Calculated properties

Formula; Symmetry; Method; Remark; Net magnetic moment per formula unit [μB]
Li2NiTi4O4(PO4)4; P-1; r2SCAN+U; the magnetic order is undecided; 2.00